{"formula": "KYGeS3", "sg": "P2_1/m, monoclinic", "xc": "r²SCAN+rVV10", "minimum Ge–S interatomic distance [Å]": 2.31, "minimum Y–S interatomic distance [Å]": 2.69, "minimum K–S interatomic distance [Å]": 3.18}
{"formula": "AgCrTiS4", "sg": "I2_12_12_1, orthorhombic", "xc": "r2SCAN meta-GGA", "minimum Ti–S interatomic distance [Å]": 2.39, "minimum Cr–S interatomic distance [Å]": 2.43, "minimum Ag–S interatomic distance [Å]": 2.44}
{"formula": "ThCoBi", "sg": "F-43m, cubic", "xc": "r2SCAN meta-GGA", "minimum Co–Bi interatomic distance [Å]": 2.86, "minimum Th–Co interatomic distance [Å]": 2.86}
{"formula": "HfZrNi10", "sg": "Pmmm", "xc": "r2SCAN meta-GGA", "first-neighbor distance r(Ni–Ni) [Å]": 2.34, "minimum Hf–Ni interatomic distance [Å]": 2.70, "minimum Zr–Ni interatomic distance [Å]": 2.71}
{"formula": "Y3Zr3TaN8", "sg": "R-3m, rhombohedral", "xc": "r2SCAN meta-GGA", "minimum Ta–N interatomic distance [Å]": 2.13, "minimum Zr–N interatomic distance [Å]": 2.27, "minimum Y–N interatomic distance [Å]": 2.39}
{"formula": "C20H18CoN6O10", "sg": "P-1, triclinic", "xc": "r²SCAN+rVV10", "minimum O–H interatomic distance [Å]": 0.98, "minimum C–H interatomic distance [Å]": 1.08, "minimum N–H interatomic distance [Å]": 1.08, "minimum C–O interatomic distance [Å]": 1.22, "minimum C–N interatomic distance [Å]": 1.33, "first-neighbor distance r(C–C) [Å]": 1.38}
{"formula": "Mg4ZrPt15", "sg": "P4/mmm, tetragonal", "xc": "r2SCAN meta-GGA", "minimum Mg–Pt interatomic distance [Å]": 2.76, "first-neighbor distance r(Pt–Pt) [Å]": 2.77, "minimum Zr–Pt interatomic distance [Å]": 2.79}
{"formula": "CsKBiO3", "sg": "C2/c", "xc": "r2SCAN meta-GGA", "minimum Bi–O interatomic distance [Å]": 2.06, "minimum K–O interatomic distance [Å]": 2.58, "minimum Cs–O interatomic distance [Å]": 3.22}